Computed values

Q: What does DFT (r2SCAN) give for EuGaSnH in P3m1?
A: The formation energy relative to the convex hull is 4 meV atom⁻¹, the cohesion energy is 3.21 eV/atom, the electronic DOS g(E$_{F}$) is 0.019 per eV per atom, the unenhanced Sommerfeld coefficient γ is 0.16 mJ/(mol K²), the density is 6.77 g cm⁻³ and the SOC-corrected formation energy is -0.551 eV/atom.

Q: What does PBEsol+DMFT give for WNi in P4/mmm?
A: The Sommerfeld constant is 4.562 mJ/(mol K²).

Q: What does DFT (r2SCAN) give for Zr$_{8}$C$_{4}$O in P$\bar{4}$m2?
A: The formation energy relative to the convex hull is 73 meV atom⁻¹, the cohesion energy is 7.13 eV/atom, the electronic DOS g(E$_{F}$) is 0.42 per eV per atom, the unenhanced Sommerfeld coefficient γ is 13.0 mJ/(mol K²) and the density is 6.40 g cm⁻³.

Task: estimate the PBEsol+DMFT result for CoPt$_{2}$ in I4$_{1}$/amd.
Answer: Sommerfeld constant 63.48 mJ/(mol K²)

Q: What does PBEsol+DMFT give for Ba2CuO3 in Immm (+0.75% biaxial strain in the (001) plane)?
A: The Sommerfeld constant is 1.956 mJ/(mol K²).

Task: estimate the DFT (PBEsol) result for MgBe$_{2}$S$_{3}$ in Cc.
Answer: lowest ω$_{opt}$(Γ) (< 0 if imaginary) 112.4 cm^-1, average linear CTE at 300 K 5.742 ppm/K, overall Grueneisen parameter (T = 300 K) 0.706, C$_{P}$(T = 300 K) 118.26 J/(mol K) and entropy S at T = 298.15 K 113.16 J/(mol K)

Q: What does PBEsol+DMFT give for Nb$_{4}$Pd in Fmmm?
A: The Sommerfeld constant is 12.155 mJ/(mol K²).

Q: What does PBEsol+DMFT give for WCr$_{2}$ in Fd$\bar{3}$m?
A: The Sommerfeld constant is 13.554 mJ/(mol K²).